Computed values

According to r2SCAN+rVV10 shifted to the HSE06 gap, Cs3La2AcSe6 (C2/m) has a long-wavelength index of refraction of 2.21, a high-frequency dielectric constant of 4.87, a real part of the complex refractive index at 589 nm of 2.34, an optical anisotropy Δn in the long-wavelength limit of 0.082, a birefringence (λ = 589 nm) of 0.110 and an Abbe no. of 11. According to r2SCAN+U shifted to the HSE06 gap, La2ZnNiO6 (C2/m) has a long-wavelength index of refraction of 2.64, a high-frequency dielectric constant of 6.99, a real part of the complex refractive index at 589 nm of 3.00, an optical anisotropy Δn in the long-wavelength limit of 0.059, a birefringence (λ = 589 nm) of 0.088 and an absorption threshold for vertical transitions at α = 1 μm⁻¹ of 2.74 eV. According to r2SCAN shifted to the HSE06 gap, As₂O₈PbSn (C2/m) has a long-wavelength index of refraction of 1.85, a high-frequency dielectric constant of 3.43, a real part of the complex refractive index at 589 nm of 1.89, an optical anisotropy Δn in the long-wavelength limit of 0.084, a birefringence (λ = 589 nm) of 0.089 and an Abbe no. of 36. At the r2SCAN shifted to the HSE06 gap level, Ba₃In₂O₉Te (P3̄m1) shows a long-wavelength index of refraction of 2.01, a high-frequency dielectric constant of 4.05, a real part of the complex refractive index at 589 nm of 2.08, an optical anisotropy Δn in the long-wavelength limit of 0.022, a birefringence (λ = 589 nm) of 0.041 and an absorption threshold for vertical transitions at α = 1 μm⁻¹ of 2.67 eV.